Simulation summary

r²SCAN+rVV10 predicts that C<sub>12</sub>H<sub>11</sub>BrN<sub>2</sub>O (space group P-1, no. 2) has a distance to the convex hull of 306 meV/atom, an atomisation energy per atom of 4.92 eV/atom and a ρ of 1.70 g cm⁻³. r²SCAN with HSE06 band edges gives Sr<sub>i</sub> in Sr<sub>2</sub>(CN<sub>2</sub>)Cl<sub>2</sub> (space group C2/m, no. 12) (at the allowed chemical potentials that minimize its formation energy) (remark: further charges may be stable) a defect formation energy at mid-gap of 0.53 eV. r²SCAN with HSE06 band edges gives N<sub>O</sub> in Rb<sub>2</sub>Bi<sub>2</sub>(SeO<sub>3</sub>)<sub>3</sub>F<sub>2</sub> (space group Cm, no. 8) (2a (0.94, 0, 0.42), allowed μ<sub>i</sub> giving the lowest defect ΔH<sub>f</sub>) a defect formation energy at mid-gap of 3.21 eV. r²SCAN predicts that K<sub>3</sub>TiF<sub>8</sub> (space group Cmcm, no. 63) has a N<sub>v</sub> at 300 K of 7.1e+20 per cm³, a ΔE to next VB (same spin) of 0.06 eV and a ΔE to VB top of opposite spin of 0.46 eV. r²SCAN gives Ag<sub>2</sub>In<sub>6</sub>Sn (space group C2/m, no. 12) an optical dielectric constant (real part, 633 nm) of -26 and an imaginary relative permittivity (2nk) at 633 nm of 20. r²SCAN+SOC gives holes in Cu2GaAlS4 (space group I-42m) a S at carrier concentration 1e+18 cm⁻³ and T = 600 K of 684 μV K⁻¹, a S at carrier concentration 1e+19 cm⁻³ and T = 600 K of 487 μV K⁻¹, a S at carrier concentration 1e+20 cm⁻³ and T = 600 K of 295 μV K⁻¹ and a S at carrier concentration 1e+21 cm⁻³ and T = 600 K of 141 μV K⁻¹. r²SCAN+rVV10 gives Cs<sub>2</sub>AuTaS<sub>4</sub> (space group Fddd, no. 70) a volume of 31 Å³ per atom. r²SCAN predicts that a configurationally random alloy of Ca<sub>2</sub>Ge<sub>0.5</sub>Si<sub>0.5</sub>O<sub>4</sub> (space group Pnma, no. 62) has a volume of 14 Å³ per atom. LDA gives Ni<sub>2</sub>Au (space group P-3m1, no. 164) an electronic density of states near the Fermi level (within about 0.2 eV) of 1.603 states/eV per atom, a mean magnitude of the group velocity on the Fermi surface of 2.147 10⁵ m/s, a spin polarization near the Fermi level of -74.33 % and a maximum site-projected spin moment of 0.595 μ_B. HSE predicts that Dy2O2Se (space group P-3m1) (remark: 4f levels left out) has a computed smallest valence-to-conduction band separation at the same k-point of 3.33 eV and a computed band gap including spin-orbit coupling of 2.97 eV. r²SCAN gives Fe19Ga3GeTe4 (space group Pmm2) a total magnetic moment per atom of 1.9 μ_B/atom. PBEsol on HSE06 bands+SOC gives ordered BaS<sub>0.5</sub>Te<sub>0.5</sub> (space group R-3m, no. 166) a direction-averaged μ<sub>e</sub> at 300 K of 42.29 cm² V⁻¹ s⁻¹, an electron mobility in the ab plane at 300 K of 42.80 cm² V⁻¹ s⁻¹ and a c-axis electron mobility at 300 K of 41.26 cm² V⁻¹ s⁻¹. r²SCAN predicts that Sr4CaAg (space group P4/mmm) has a η<sub>Q</sub>(Ca) of 0.00 and a η<sub>Q</sub>(Ag) of 0.00. r²SCAN gives La<sub>4</sub>ON<sub>3</sub> (space group Pm-3m, no. 221) a R at λ = 450 nm of 18 %, a R at λ = 550 nm of 18 %, a R at λ = 633 nm of 16 % and a R at λ = 650 nm of 15 %. r²SCAN+rVV10 predicts that P4/nmm LaOF(001) on P-6m2 WC(10-10) (remark: this method missed its lab check) has a zero-frequency relative permittivity of the film's bulk crystal in the out-of-plane direction of 10.7 and an electronic contribution to the film material's bulk dielectric constant along the normal of 3.15. HSE predicts that Cs2Sn2ICl5 (space group Amm2) has a computed bandgap of 1.6 eV. r²SCAN+rVV10 predicts that InSbSe<sub>3</sub> (space group P2<sub>1</sub>/m, no. 11) has a Fröhlich polaron coupling constant α<sub>e</sub> of conduction-band electrons of 0.65, an E<sub>b</sub> of the large electron polaron of 13.3 meV, an electron large-polaron effective mass of 0.214 m₀, an ε<sub>static</sub> (polaron model input) of 64.3 and an average LO phonon energy of 20 meV. r²SCAN+rVV10 gives K<sub>2</sub>MgTe<sub>2</sub> (space group Cmc2<sub>1</sub>, no. 36) an elastic shear modulus of 11 GPa and an elastic modulus (E) of 27 GPa. r²SCAN gives Cs<sub>2</sub>Sb<sub>2</sub>OF<sub>10</sub> (space group P2/c, no. 13) an average partial charge on cesium by Bader partitioning of 0.96 e, an average partial charge on antimony by Bader partitioning of 3.35 e, an average partial charge on oxygen by Bader partitioning of -1.26 e and an average partial charge on fluorine by Bader partitioning of -0.74 e. HSE06+SOC gives holes in ScGaO<sub>3</sub> (space group R-3, no. 148) a maximum PF/τ at 300 K of 52 ×10¹⁰ W/(m K² s), a maximum PF/τ at 600 K of 66 ×10¹⁰ W/(m K² s) and a maximum PF/τ at 900 K of 68 ×10¹⁰ W/(m K² s). r²SCAN+rVV10 gives P6/mmm LaZn5(0001) on Pm-3m LaZn(111) a work of interfacial separation of 2.78 J/m^2, a minimum distance across the interface d<sub>min</sub> of 2.64 Å and an interfacial contact potential of 2.30 eV. r²SCAN+rVV10 predicts that C<sub>12</sub>H<sub>16</sub>Cu<sub>3</sub>N<sub>16</sub>O<sub>2</sub> (space group C2/m, no. 12) has an average partial charge on copper by Bader partitioning of 0.91 e, an average partial charge on carbon by Bader partitioning of 0.52 e, an average partial charge on oxygen by Bader partitioning of -1.14 e, an average partial charge on nitrogen by Bader partitioning of -0.48 e and an average partial charge on hydrogen by Bader partitioning of 0.06 e. r²SCAN predicts that a self-trapped electron in BaSi4O9 (space group P321) has a trapping energy of 0.01 eV. r²SCAN gives MnCoGa2 (space group P4/mmm) an average imaginary part of the interband relative permittivity (800–2500 nm) of 22.